Calculated properties

When Ni6InAs [P4/mmm, No. 123] is calculated with r²SCAN, the ΔE_hull is 46 meV atom⁻¹, the atomization energy per atom is 4.25 eV per atom, the electronic density of states at the Fermi level N(EF) is 0.58 per eV per atom, the bare electronic specific heat coefficient γ is 10.88 mJ/(mol K²) and the density is 9.49 g/cm^3.

When Hf2InN [R-3m, No. 166] is calculated with r²SCAN, the ΔE_hull is 43 meV atom⁻¹, the atomization energy per atom is 6.07 eV per atom, the electronic density of states at the Fermi level N(EF) is 0.35 per eV per atom, the bare electronic specific heat coefficient γ is 3.28 mJ/(mol K²), the density is 12.04 g/cm^3 and the formation enthalpy with spin-orbit coupling is -1.097 eV per atom.

We ran r2SCAN+rVV10 on Mn3CrSe8 [R-3m, No. 166] and found that its ΔE_hull is 3 meV atom⁻¹, its atomization energy per atom is 3.66 eV per atom, its electronic density of states at the Fermi level N(EF) is 0.27 per eV per atom, its bare electronic specific heat coefficient γ is 7.7 mJ/(mol K²) and its density is 5.50 g/cm^3.

We ran r²SCAN on YNb2Si2 [I4/mmm, No. 139] and found that its ΔE_hull is 61 meV atom⁻¹, its atomization energy per atom is 6.00 eV per atom, its electronic density of states at the Fermi level N(EF) is 0.33 per eV per atom, its bare electronic specific heat coefficient γ is 3.85 mJ/(mol K²) and its density is 5.83 g/cm^3.

We ran r²SCAN on AgAu4Ge [Amm2] and found that its ΔE_hull is 103 meV atom⁻¹, its atomization energy per atom is 3.34 eV per atom, its electronic density of states at the Fermi level N(EF) is 0.27 per eV per atom, its bare electronic specific heat coefficient γ is 3.90 mJ/(mol K²), its density is 15.2 g/cm^3 and its formation enthalpy with spin-orbit coupling is 0.066 eV per atom.

When Sc3MnC4 [Immm, No. 71] is calculated with r²SCAN, the ΔE_hull is 0.0 meV atom⁻¹, the atomization energy per atom is 6.27 eV per atom, the electronic density of states at the Fermi level N(EF) is 0.25 per eV per atom, the bare electronic specific heat coefficient γ is 4.64 mJ/(mol K²) and the density is 4.33 g/cm^3.

We ran r²SCAN on β-Nb2C and found that its ΔE_hull is 21 meV atom⁻¹, its atomization energy per atom is 7.40 eV per atom, its electronic density of states at the Fermi level N(EF) is 0.37 per eV per atom, its bare electronic specific heat coefficient γ is 2.58 mJ/(mol K²) and its density is 7.80 g/cm^3. When Nb2C (Mo2C type, hexagonal, P63/mmc) is measured, the density is 7.85 g/cm³ (calculated from the lattice). When Nb2C (hexagonal, P63/mmc) is measured, the cohesive energy is 8.1 eV per atom (atomization energy from thermochemical data at 298 K). When Nb2C (orthorhombic) is measured, the Sommerfeld coefficient is 0.84 mJ/(mol K²) (low-temperature specific heat).

When TmZrSb [I4/mmm, No. 139] is calculated with r²SCAN, the ΔE_hull is 0.0 meV atom⁻¹, the electronic density of states at the Fermi level N(EF) is 0.93 per eV per atom, the bare electronic specific heat coefficient γ is 6.60 mJ/(mol K²), the density is 8.57 g/cm^3, the μ_net without 4f moments is 0.19 μB per formula unit and the formation enthalpy with spin-orbit coupling is -0.894 eV per atom.

We ran r²SCAN on BaPt2Ge2 [C2/m, No. 12] and found that its ΔE_hull is 24 meV atom⁻¹, its atomization energy per atom is 5.06 eV per atom, its electronic density of states at the Fermi level N(EF) is 0.31 per eV per atom, its bare electronic specific heat coefficient γ is 3.65 mJ/(mol K²), its density is 9.64 g/cm^3 and its formation enthalpy with spin-orbit coupling is -0.801 eV per atom.

When Ca2LaNi2 [C2/c, No. 15] is calculated with r²SCAN, the ΔE_hull is 88 meV atom⁻¹, the atomization energy per atom is 3.56 eV per atom, the electronic density of states at the Fermi level N(EF) is 0.70 per eV per atom, the bare electronic specific heat coefficient γ is 8.30 mJ/(mol K²) and the density is 4.33 g/cm^3.

When Mg2Zn5Ga4 [Immm, No. 71] is calculated with r²SCAN, the ΔE_hull is 90 meV atom⁻¹, the atomization energy per atom is 2.01 eV per atom, the electronic density of states at the Fermi level N(EF) is 0.27 per eV per atom, the bare electronic specific heat coefficient γ is 6.9 mJ/(mol K²) and the density is 5.63 g/cm^3.

When Rb3Pb4F12 [Im-3] is calculated with r²SCAN, the ΔE_hull is 61 meV atom⁻¹, the atomization energy per atom is 3.86 eV per atom, the electronic density of states at the Fermi level N(EF) is 0.16 per eV per atom, the bare electronic specific heat coefficient γ is 7.2 mJ/(mol K²), the density is 5.34 g/cm^3 and the formation enthalpy with spin-orbit coupling is -2.518 eV per atom.

We ran r²SCAN on Ag5Sn [C2/m] and found that its ΔE_hull is 21 meV atom⁻¹, its atomization energy per atom is 2.91 eV per atom, its electronic density of states at the Fermi level N(EF) is 0.24 per eV per atom, its bare electronic specific heat coefficient γ is 3.36 mJ/(mol K²), its density is 9.98 g/cm^3 and its formation enthalpy with spin-orbit coupling is 0.023 eV per atom.

When Rh5IrZn6 [Cmmm] is calculated with r²SCAN, the ΔE_hull is 15 meV atom⁻¹, the atomization energy per atom is 3.99 eV per atom, the electronic density of states at the Fermi level N(EF) is 0.53 per eV per atom, the bare electronic specific heat coefficient γ is 14.9 mJ/(mol K²), the density is 11.4 g/cm^3 and the formation enthalpy with spin-orbit coupling is -0.390 eV per atom.

When La2Sc2Ge2H [I4/mmm, No. 139] is calculated with r²SCAN, the ΔE_hull is 5 meV atom⁻¹, the atomization energy per atom is 4.57 eV per atom, the electronic density of states at the Fermi level N(EF) is 0.48 per eV per atom, the bare electronic specific heat coefficient γ is 7.84 mJ/(mol K²) and the density is 5.50 g/cm^3.

We ran r²SCAN on Pt7SnSb2 [I4/mmm, No. 139] and found that its ΔE_hull is 15 meV atom⁻¹, its atomization energy per atom is 5.16 eV per atom, its electronic density of states at the Fermi level N(EF) is 0.21 per eV per atom, its bare electronic specific heat coefficient γ is 4.9 mJ/(mol K²), its density is 15.84 g/cm^3 and its formation enthalpy with spin-orbit coupling is -0.293 eV per atom.

When YSc2AlC [P4/mmm, No. 123] is calculated with r²SCAN, the ΔE_hull is 25 meV atom⁻¹, the atomization energy per atom is 5.29 eV per atom, the electronic density of states at the Fermi level N(EF) is 0.13 per eV per atom, the bare electronic specific heat coefficient γ is 1.55 mJ/(mol K²) and the density is 3.62 g/cm^3.

We ran r²SCAN on Ca4Pt2AgAu [R-3m] and found that its ΔE_hull is 37 meV atom⁻¹, its atomization energy per atom is 4.02 eV per atom, its electronic density of states at the Fermi level N(EF) is 0.50 per eV per atom, its bare electronic specific heat coefficient γ is 9.36 mJ/(mol K²), its density is 7.97 g/cm^3 and its formation enthalpy with spin-orbit coupling is -0.737 eV per atom.

We ran r2SCAN+rVV10 on Sr2Rh3AuBi4 [P-4m2, No. 115] and found that its ΔE_hull is 92 meV atom⁻¹, its atomization energy per atom is 3.98 eV per atom, its electronic density of states at the Fermi level N(EF) is 0.59 per eV per atom, its bare electronic specific heat coefficient γ is 14.0 mJ/(mol K²), its density is 10.22 g/cm^3 and its formation enthalpy with spin-orbit coupling is -0.395 eV per atom.

We ran r²SCAN on FeNi5Pd12 [Cmmm, No. 65] and found that its ΔE_hull is 2 meV atom⁻¹, its atomization energy per atom is 4.34 eV per atom, its electronic density of states at the Fermi level N(EF) is 0.72 per eV per atom, its bare electronic specific heat coefficient γ is 30.8 mJ/(mol K²) and its density is 10.96 g/cm^3.

We ran r²SCAN on Sr3BO5 [I4/mcm, No. 140] and found that its ΔE_hull is 97 meV atom⁻¹, its atomization energy per atom is 5.67 eV per atom, its electronic density of states at the Fermi level N(EF) is 0.44 per eV per atom, its bare electronic specific heat coefficient γ is 9.36 mJ/(mol K²) and its density is 4.96 g/cm^3.

We ran r²SCAN on Zr2Bi [I4/mmm] and found that its ΔE_hull is 0.0 meV atom⁻¹, its atomization energy per atom is 4.97 eV per atom, its electronic density of states at the Fermi level N(EF) is 0.64 per eV per atom, its bare electronic specific heat coefficient γ is 4.53 mJ/(mol K²), its density is 9.09 g/cm^3 and its formation enthalpy with spin-orbit coupling is -0.382 eV per atom.

We ran r²SCAN on ZrRh6Ge3P [P-6m2, No. 187] and found that its ΔE_hull is 32 meV atom⁻¹, its atomization energy per atom is 5.59 eV per atom, its electronic density of states at the Fermi level N(EF) is 0.45 per eV per atom, its bare electronic specific heat coefficient γ is 11.7 mJ/(mol K²) and its density is 9.83 g/cm^3.

We ran r²SCAN on Zr5Sn [P-62m] and found that its ΔE_hull is 84 meV atom⁻¹, its atomization energy per atom is 5.48 eV per atom, its electronic density of states at the Fermi level N(EF) is 1.10 per eV per atom, its bare electronic specific heat coefficient γ is 15.48 mJ/(mol K²), its density is 6.94 g/cm^3 and its formation enthalpy with spin-orbit coupling is -0.197 eV per atom.

When CuFeSe4 [P2/m, No. 10] is calculated with r²SCAN, the ΔE_hull is 53 meV atom⁻¹, the atomization energy per atom is 3.32 eV per atom, the electronic density of states at the Fermi level N(EF) is 0.34 per eV per atom, the bare electronic specific heat coefficient γ is 4.86 mJ/(mol K²) and the density is 6.17 g/cm^3.

We ran r²SCAN on Y2MgRh4Ge3 [P-4m2, No. 115] and found that its ΔE_hull is 39 meV atom⁻¹, its atomization energy per atom is 5.21 eV per atom, its electronic density of states at the Fermi level N(EF) is 0.56 per eV per atom, its bare electronic specific heat coefficient γ is 13.3 mJ/(mol K²) and its density is 7.77 g/cm^3.

When YPd7 [Fm-3m] is calculated with r²SCAN, the ΔE_hull is 0.0 meV atom⁻¹, the atomization energy per atom is 4.55 eV per atom, the electronic density of states at the Fermi level N(EF) is 0.90 per eV per atom, the bare electronic specific heat coefficient γ is 16.96 mJ/(mol K²) and the density is 10.84 g/cm^3.

When V12ZnGa3 [Pmmm, No. 47] is calculated with r²SCAN, the ΔE_hull is 49 meV atom⁻¹, the atomization energy per atom is 4.30 eV per atom, the electronic density of states at the Fermi level N(EF) is 1.02 per eV per atom, the bare electronic specific heat coefficient γ is 38.4 mJ/(mol K²) and the density is 6.83 g/cm^3.

When MgNi4Zn [F-43m] is calculated with r²SCAN, the ΔE_hull is 80 meV atom⁻¹, the atomization energy per atom is 3.72 eV per atom, the electronic density of states at the Fermi level N(EF) is 0.90 per eV per atom, the bare electronic specific heat coefficient γ is 12.66 mJ/(mol K²) and the density is 7.35 g/cm^3.

When Cs4RbZn3F12 [Im-3m] is calculated with r²SCAN, the ΔE_hull is 26 meV atom⁻¹, the atomization energy per atom is 3.62 eV per atom, the electronic density of states at the Fermi level N(EF) is 0.22 per eV per atom, the bare electronic specific heat coefficient γ is 10.4 mJ/(mol K²) and the density is 5.04 g/cm^3.

When GaZr5S8 [C2/m] is calculated with r²SCAN, the ΔE_hull is 111 meV atom⁻¹, the atomization energy per atom is 5.53 eV per atom, the electronic density of states at the Fermi level N(EF) is 0.55 per eV per atom, the bare electronic specific heat coefficient γ is 18.2 mJ/(mol K²) and the density is 4.22 g/cm^3.

We ran r2SCAN+rVV10 on La6CN2 [C2/m] and found that its ΔE_hull is 11 meV atom⁻¹, its atomization energy per atom is 5.52 eV per atom, its electronic density of states at the Fermi level N(EF) is 0.53 per eV per atom, its bare electronic specific heat coefficient γ is 11.34 mJ/(mol K²) and its density is 6.10 g/cm^3.